Calculated properties

| Compound | Symmetry | Functional | Remark | Result |
|---|---|---|---|---|
| Nd₃Ga₃Ge₂O₁₀S₃ | P6̄2c, No. 190 | revTPSS | - | cell volume V 648.9 Å³; number of formula units Z 2 |
| MgCdZn₂O₄ | Amm2, No. 38 | DFT-r2SCAN | - | conventional cell volume 215.8 Å³; number of atoms in the cell 16 |
| MgZn₅O₆ | P31m, No. 157 | DFT-PBE | - | unit cell volume (Z = 1) 148.4 Å³ |
| Zr8Sn3SiGe4 | Cm | DFT-PBEsol | - | unit cell volume (32 atoms) 629.4 Å³ |
| Tl₈S₂TeSe | P1̄, No. 2 | HSEsol | - | unit-cell volume 376.2 Å³; number of formula units Z 1 |
| MgNbNi₂ | P4/mmm, No. 123 | HSEsol | - | conventional cell volume (4 atoms) 53.48 Å³ |
| Pt₄S₂Se₅Te | P3m1, No. 156 | HSE06+D3(BJ) | doubtful: it relaxed to a cell whose proportions differ from the given one's by over 8% | cell volume 227.1 Å³; number of formula units Z 1 |
| SrZn₂Ag | P4/mmm, No. 123 | DFT-r2SCAN | - | cell volume V (Z = 1) 86.57 Å³ |
| beta-As₂Te₃ | R3̄m, No. 166 | HSE06+D3 | - | conventional cell volume (hexagonal axes) 411.2 Å³; number of formula units Z 3; volume per atom 27.41 Å³ |
| KLiTe | P4/nmm, No. 129 | DFT-r2SCAN | - | unit cell volume 180.6 Å³; number of formula units Z 2; volume per atom 30.10 Å³ |
| Cs₂ZrF₆ | P3̄m1, No. 164 | r2SCANh | - | unit cell volume 176.1 Å³; number of formula units Z 1; volume per atom 19.57 Å³ |
| B1 ScP | - | SevenNet-0 (machine-learned potential) | - | unit cell volume (Z = 4) 150.7 Å³; volume per atom 18.84 Å³ |
| Cu₂AlGa₃O₈ | R3̄m, No. 166 | MACE-MPA-0 (machine-learned potential) | - | unit-cell volume (hexagonal axes) 439.5 Å³; number of formula units Z 3 |
| Mg2Te3O8 | C2/c | DFT-r2SCAN | - | unit-cell volume (Z = 4) 759.7 Å³ |
| Co2Pd3Ni | C2/m | MACE-MPA-0 (machine-learned potential) | - | conventional cell volume 160.7 Å³; number of formula units Z 2 |
| Ti₅Se₄ | I4/m, No. 87 | DFT-r2SCAN | - | unit-cell volume 327.6 Å³; number of formula units Z 2; volume per atom 18.20 Å³ |
| SrSc2O2 | P4/nmm | DFT-r2SCAN | - | conventional cell volume 812.8 Å³; number of atoms in the cell 40; volume per atom 20.32 Å³ |
| MgZnO2 | P3m1 | DFT-r2SCAN | - | unit-cell volume 42.72 Å³; number of atoms in the cell 4; volume per atom 10.68 Å³ |
| ordered Sn₂.₅Si₁.₅C | Cm, No. 8 | DFT-r2SCAN | - | volume of the unit cell 416.4 Å³; number of atoms in the cell 20; volume per atom 20.82 Å³ |
| Pb3Cd2S3Se2 | R3m | PET-OMat-S (machine-learned potential) | - | volume of the conventional unit cell (hexagonal axes, Z = 3) 767.1 Å³ |
| TiCu₂Al | P4/mmm, No. 123 | HISS | - | unit cell volume (Z = 1) 55.03 Å³ |
| Y₂Pd₂Sn | P4/mbm, No. 127 | DFT-r2SCAN | - | unit cell volume (Z = 2) 219.1 Å³ |
| YZnAsO | P4/nmm, No. 129 | r2SCAN+rVV10 | - | volume of the conventional unit cell (Z = 2) 135.8 Å³; volume per atom 16.97 Å³ |
| Heusler Co₂MnSi | - | MACE-MPA-0 (machine-learned potential) | - | unit cell volume (16 atoms) 176.2 Å³ |